We ran r2SCAN+U on the MnO6Sr2Zr (311) surface (Fm-3m) (terminated by O (out of SrO3) over Mn, SrO3 and Zr, from the bulk band edges) and found that its E_vac − E_CBM is 3.92 eV. When the Ba2O7V2 (100) surface (P-1) (terminated by half a layer of O over O, from the bulk band edges) is calculated with DFT (r2SCAN), the E_vac − E_CBM is 3.44 eV. When the (30-1) surface of CdZnS2 (Cm) (ending in S over Cd2Zn2S3, from the bulk band edges) is calculated with DFT (r2SCAN), the E_vac − E_CBM is 4.30 eV. We ran DFT (r2SCAN) on the GeN4SnZn2 (101) surface (I-4) (terminated by half a layer of Zn over N and Sn, from the bulk band edges) and found that its E_vac − E_CBM is 4.41 eV. We ran hybrid DFT (HSE06) on the Cu2Ga2S3Te (001) surface (C2) (terminated by S over Ga, from the bulk band edges) and found that its E_vac − E_CBM is 4.24 eV. When the F8NiSb2 (110) surface (C2/c) (terminated by 2 F over Sb, from the bulk band edges) is calculated with hybrid DFT (HSE06), the E_vac − E_CBM is 3.53 eV. When the (110) surface of Cd8Te7Se (F-43m) (ending in half a plane of Cd4Te4 over Cd4Te3Se, from the bulk band edges) is calculated with r2SCAN+rVV10, the E_vac − E_CBM is 4.69 eV. We ran hybrid DFT (HSE06) on the Ba2CoO4 (001) surface (Pnma) (terminated by Ba over 2 O, from the bulk band edges) and found that its E_vac − E_CBM is 1.70 eV.